{"formula": "BaTiP2", "sg": "R-3m", "xc": "PET-OMat-S (machine-learned potential)", "cell volume V (hexagonal axes) [Å³]": 275.7, "number of atoms in the cell": 12, "volume per atom [Å³]": 22.98}
{"formula": "Cs2AgSbCl6 double perovskite", "sg": "Fm-3m", "xc": "HSEsol", "cell volume V [Å³]": 1189, "number of formula units Z": 4}
{"formula": "RbNaIn2Si2", "sg": "P4mm", "xc": "r2SCAN", "cell volume V [Å³]": 172.0, "number of formula units Z": 1, "volume per atom [Å³]": 28.66}
{"formula": "Sc4AlCu3", "sg": "Im-3m", "xc": "r2SCAN", "cell volume V (16 atoms) [Å³]": 283.0, "volume per atom [Å³]": 17.68}
{"formula": "TiSn3O8", "sg": "C222", "xc": "LDA", "cell volume V (24 atoms) [Å³]": 310.4}
{"formula": "PtCuAl4", "sg": "I422", "xc": "PBE", "cell volume V [Å³]": 187.9, "number of atoms in the cell": 12}
{"formula": "Ni7VO16", "sg": "P-3m1", "xc": "r2SCAN+U+rVV10", "cell volume V (24 atoms) [Å³]": 235.0}
{"formula": "4H-SnS2", "xc": "r2SCAN+D3(BJ)", "cell volume V [Å³]": 137.9, "number of formula units Z": 2}